First-principles data

compound, space group, theory, remark, magnetic moment [μB per formula unit]
ScCo2Sn, P4/mmm, r²SCAN, other calculations of this phase find no net moment, 1.00
CoRuNi2, No. 12, PBE, another spin order may be lower, 2.71
Cs2US2F2, No. 12, r²SCAN+rVV10, -, 0.00
Y2Ir2Al, No. 71, r²SCAN, -, 0.00
KTiSSe, No. 25, LDA, another spin order may be lower, 0.92
K11Na10Cl21, No. 44, r²SCAN+rVV10, -, 0.00
rhombohedral antimony triiodide, No. 148, r²SCAN+rVV10, -, 0.00
SrCa2Al6C6, No. 164, r²SCAN, -, 0.00
CaPd5C3, No. 2, r²SCAN, the magnetic order is undecided, 0.25
Mg2V2Nb2O9, No. 165, r²SCAN, -, 0.00
BaCoInO4, No. 19, r²SCAN+U, -, 0.00
Ba3Fe2Ge4O14, No. 5, r²SCAN+U, -, 0.00